DFT results

Th3Pt (Cmcm); r2SCAN meta-GGA; interband ε2 at 3 eV 9.9; interband ε2 at 5 eV 8.7
LaAg4 (I4/mmm); r2SCAN meta-GGA; interband ε2 at 0.5 eV 66; interband ε2 at 0.75 eV 34; interband ε2 at 1 eV 21; interband ε2 at 1.25 eV 22; interband ε2 at 1.5 eV 28; interband ε2 at 2 eV 9.3